1. orthorhombic germanium(II) sulfide (space group No. 62), vacancy on the S sublattice (V(S)): r²SCAN+rVV10 with HSE06 band edges (remark: further charges may be stable) ZPL energy for hole capture by the -1 charge state 0.99 eV, relaxation energy for hole capture in charge state -1 0.46 eV, mean energy of the phonons coupled to hole capture by a centre of charge -1 14 meV, S (Huang–Rhys, lower bound) for h⁺ capture at q = -1 32.4, classical barrier for nonradiative hole capture in charge state -1 0.15 eV, photoluminescence peak energy for radiative recombination of a valence-band hole with the defect in charge state -1 0.53 eV
2. 2H-stannic sulfide (space group No. 164), vacancy on the Sn sublattice (V(Sn)): r²SCAN+rVV10 with HSE06 band edges (remark: further charges may be stable) zero-phonon energy for electron capture at a centre of charge +2 1.32 eV, reorganisation energy λ for electron capture by a centre of charge +2 0.63 eV, average phonon energy for electron capture in charge state +2 15 meV, lower limit of the Huang-Rhys parameter for electron capture at q = +2 42.5, classical electron capture barrier ΔEb (initial charge +2) 0.19 eV, photoluminescence peak energy for radiative recombination of a conduction-band electron with the defect in charge state +2 0.69 eV